Simulation summary

crystal, symmetry, system, theory, remark, softest optical mode frequency at q = 0 (negative if unstable) [cm-1]
Cd3LiRbO4, Cm, -, r2SCAN, -, 63.00
SiGe, P3m1, +4.5% biaxial strain in the (0001) plane, PET-MAD-S 1.6 (machine-learned potential), -, 57.85
AuCsF6, R-3m, -, r2SCAN, -, -42.51
Pb2In2KCs, P4mm, sheared by +3.38% between the [100] and [001] axes, MACE-MPA-0 (machine-learned potential), -, 36.69
Rh5Cd, P4/mmm, "+2.4% uniaxial strain along [110], other dimensions held", r2SCAN, -, 75.14
AgRuAu2, I-4m2, -, HSE12s, "doubtful: the run may have ended in a false, metastable or unconverged electronic or spin state", -46.70
fct PtFe, -, under 6 GPa, MACE-MPA-0 (machine-learned potential), -, 164.9
Cd2SrS3, Immm, -, PET-MAD-S 1.6 (machine-learned potential), -, -34.05
In4P3Bi, P-43m, lattice fixed to that of In4As3Bi, PBEsol+D3, -, 46.93
TiNiCuZn, F-43m, -, PET-OMat-S (machine-learned potential), -, 125.9
ZrFe4Pd, F-43m, -, MACE-MPA-0 (machine-learned potential), -, 123.5
TbY2Si6, R-3m, -, PET-OMat-S (machine-learned potential), not the ground state, 81.58
Al2Lu6O, Fm-3m, -, HSE03, -, 35.06
MoPb3O6, R-3, lattice fixed to that of Ca3MoO6, PBEsol, -, 47.89
Bi3GaHf2, P-4m2, -4.5% biaxial strain parallel to (001), PET-MAD-S 1.6 (machine-learned potential), -, 61.16
AlGa2AsSb2, P3m1, -, HSE06, -, 47.85